FeNi2CuN (P4/mmm)
functional: r2SCAN
states at the Fermi level: 0.53 per eV per atom

Na4PbCl6 (Cmcm)
functional: r2SCAN shifted to the HSE06 gap with spin–orbit coupling
onset of direct absorption at 1 per μm: 4.50 eV
calculated onset above band gap: 0.15 eV
onset of direct absorption at 10 per μm: 4.54 eV
direct absorption at 589 nm: 0.00 per μm
efficiency of an ideal solar cell 0.5 μm thick by direct absorption: 0.0 %

Mn4RhS8 (C2/m), evaluated at temperature T = 600 K
functional: r2SCAN
frequency below which heat is carried (50%): 63 cm-1
frequency below which heat is carried (90%): 120 cm-1

NaIn5S8 (F-43m)
functional: r2SCAN+rVV10
lattice thermal conductivity along a at 300 K by the Boltzmann equation in r2SCAN: 1.80 W/(m K)
lattice thermal conductivity along b at 300 K by the Boltzmann equation in r2SCAN: 1.80 W/(m K)
lattice thermal conductivity along c at 300 K by the Boltzmann equation in r2SCAN: 1.80 W/(m K)
free path beyond which half of the heat is carried at 300 K by the Boltzmann equation in r2SCAN: 31.4 nm
mean lattice thermal conductivity with one isotope of each element at 300 K by the Boltzmann equation in r2SCAN: 1.80 W/(m K)
share of the heat-carrying phonons' scattering that is by four-phonon collisions at 300 K by the Boltzmann equation in r2SCAN: 13.0 %

Cs4BaSr3Bi4 (I-42m)
functional: PET-OMAD-S (machine-learned potential)
volume: 49.7 Å³/atom

beta-zirconium monosilicide, Si(i) migration, path: the easiest
functional: r2SCAN on a learned potential's paths
migration barrier: 1.37 eV

TiNb2Sb (Ama2)
functional: revTPSS
density of states within about 0.2 eV of the Fermi level: 1.162 states/eV per atom

TlPaS3 (R-3)
functional: r2SCAN+rVV10
mean Bader basin volume (Tl): 31.3 Å³
mean Bader basin volume (Pa): 19.1 Å³
mean Bader basin volume (S): 32.1 Å³

Ni7Ge (P-6m2)
functional: r2SCAN
volume: 10.8 Å³/atom

WTi2S6 (P-31m)
functional: r2SCAN
remark: doubtful
spin polarisation near the Fermi level: 62.68 %

Fe2Co3Pt (P-3m1), +2.4% [0001] uniaxial strain
functional: PBEsol
volume: 11.8 Å³/atom

Zn2Ga5Al2 (P-1)
functional: r2SCAN
quadrupole coupling size (Al): 2.29 MHz
highest NQR line (Al): 0.625 MHz

eta-MgZn2 (P6_3/mmc)
functional: r2SCAN
mean Bader charge (Mg): 1.56 e
mean Bader charge (Zn): -0.78 e

BiCrTaO6 (Cmm2)
functional: r2SCAN+U
bulk modulus: 192 GPa

YbFe6Ga6 (Immm)
functional: r2SCAN
bulk modulus: 124 GPa

InAt3 (C2/m), Hg substituting for In, 1 in 8
functional: optB88-vdW
remark: doubtful: it includes the strain energy of another functional's geometry
substitution energy: 1.55 eV

Cd4TeSe2S (I-42m), S monovacancy (V(S)), under the most favorable growth conditions for the defect
functional: r2SCAN+rVV10 with HSE06 band edges
formation energy with Fermi level at valence band top (charge +2): -0.26 eV
formation energy with Fermi level at valence band top (charge 0): 1.21 eV
formation energy with Fermi level at valence band top (charge -1): 2.89 eV
formation energy with Fermi level at valence band top (charge -2): 4.79 eV

BaSO4 (barium sulphate) (P2_1/c)
functional: r2SCAN shifted to the HSE06 gap
onset of direct absorption at 1 per μm: 8.42 eV
calculated onset above band gap: 0.56 eV
onset of direct absorption at 10 per μm: 8.58 eV
direct absorption at 589 nm: 0.00 per μm
efficiency of an ideal solar cell 0.5 μm thick by direct absorption: 0.0 %

BaMnGe (P4/nmm)
functional: r2SCAN
vibrational free energy (50 K): 22 meV/atom
vibrational free energy (100 K): 16 meV/atom
vibrational free energy (200 K): -9 meV/atom
vibrational free energy (298 K): -46 meV/atom
vibrational free energy (600 K): -202 meV/atom
vibrational free energy (1000 K): -470 meV/atom

Cu2Ga2TeSe3 (C2)
functional: the study of doping limits (r2SCAN+rVV10, against HSE06's band edges)
n-type doping limit below the conduction-band bottom: 0.59 eV
p-type doping limit above the valence-band top: -0.22 eV
higher doping limit: 0.59 eV

C4S6 (P2_1/c)
functional: rVV10
remark: doubtful
electron effective mass: 1.67 m_e

CsFeSiO4 (P6_3)
functional: HSE06
calculated band gap: 4.59 eV

HfTiTaMo (F-43m)
functional: r2SCAN
volume: 17.8 Å³/atom

niningerite (magnesium monosulfide), S self-interstitial (S(i))
functional: r2SCAN with HSE06 band edges
unpaired electrons (charge +2): 0.00
unpaired electrons (charge +1): 1
unpaired electrons (charge 0): 0.00

Sc2Pt2Sn (P4/mbm)
functional: r2SCAN
colour CIELAB (L*): 80
colour CIELAB (a*): 1
colour CIELAB (b*): 6
colour CIELAB (C*): 6

SrIrP (P2_13), valence-band holes
functional: HSE06 with spin–orbit coupling
Seebeck coefficient at 300 K (doping 1e+18 per cm³): 4 μV/K
Seebeck coefficient at 300 K (doping 1e+19 per cm³): 4 μV/K
Seebeck coefficient at 300 K (doping 1e+20 per cm³): 4 μV/K
Seebeck coefficient at 300 K (doping 1e+21 per cm³): 5 μV/K

InGaP2(112) [zincblende (110)]/LaInO3(100) stack
functional: r2SCAN+rVV10
work of separation: 1.32 J/m²
shortest distance across: 1.93 Å
interface dipole: 1.21 eV

Hf2NbAl (Cmcm)
functional: HISS
volume: 19.4 Å³/atom

BeGeSb2 (I-42d), evaluated at temperature T = 300 K
functional: r2SCAN+rVV10
cubic forces at classical thermal displacements percent of harmonic: 16
four phonon percent of heat carrying phonons scattering: 10
tunnelling percent of conductivity: 0.00

Zr5Sb3Se (P6_3/mcm)
functional: r2SCAN
states at the Fermi level: 0.61 per eV per atom

TlZnCl3 (C2/m)
functional: r2SCAN+SOC
electron effective mass: 0.79 m_e

Sr2FeMoO6 (strontium iron molybdate) (C2/m)
functional: r2SCAN+U
interband ε2 (3 eV): 1.2
interband ε2 (5 eV): 4.2